Within r2SCAN, Ba6Mg5In (Immm) is found to have a 44 component of the elastic stiffness tensor in Voigt notation of 18.9 GPa, a 55 component of the elastic stiffness tensor in Voigt notation of 5.3 GPa and a 66 component of the elastic stiffness tensor in Voigt notation of 18.7 GPa.
Within r2SCAN, La2Ni4IrSn3 (P-4m2, No. 115) is found to have a D_calc of 9.05 g/cm^3.
Within r²SCAN+rVV10, KPdScCl6 (P312, No. 149) is found to have an electron effective mass m_n* (density of states) of 11 mₑ, an effective density of states at the conduction band edge at 300 K of 9.5e+20 cm⁻³, an energy offset of the next same-spin conduction band of 0.01 eV, an effective mass (holes) of 15 mₑ, a hole density-of-states effective mass of 16 mₑ and an effective density of states at the valence band edge at 300 K of 1.6e+21 cm⁻³.
Zn2SSe (R3m, No. 160) ((0001) biaxial strain, ε = +2%) was studied in LDA, where its theoretical direct gap E_g,dir equals 1.204 eV.
Within LDA, In3GaAs2Sb2 (Pmm2, No. 25) (+1% [010] uniaxial strain) is found to have an atomic volume of 29.3 Å3/atom.
Within HSE12s, Sc4AuCuAgCd (R3m, No. 160) (superlattice with 1/1 periodicity) is found to have an atomic volume of 20.0 Å3/atom.
Tl3La2HoSe6 (C2/m) was studied in r²SCAN+rVV10 (remark: 4f levels left out), where its ΔE_hull equals 6 meV/atom, its D_calc equals 6.94 g/cm^3 and its formation energy with SOC equals -1.593 eV/atom.
Y8CO4N3 (R-3m, No. 166) was studied in r2SCAN, where its shortest Y–C bond length equals 2.41 Å, its shortest Y–N bond length equals 2.41 Å and its shortest Y–O bond length equals 2.46 Å.